r2SCAN+rVV10 shifted to the HSE06 gap predicts that Na4GaBr5 [C2/m] has a direct absorption edge (α = 1 μm⁻¹) of 4.46 eV, a calculated absorption onset energy minus bandgap of 0.21 eV, a direct absorption edge (α = 10 μm⁻¹) of 4.54 eV, an α at 589 nm (direct transitions only) of 0.00 per μm and an ideal solar cell efficiency for a 0.5 μm thick absorber with direct absorption only of 0.0 %.
the study of a defect (r2SCAN, against HSE06's band edges, with one trapped carrier's self-interaction removed) gives a Zn_In center in In3AlSeS5 [P31] a formation energy of the defect with the Fermi level at mid-gap, under growth conditions that favour it of 0.88 eV.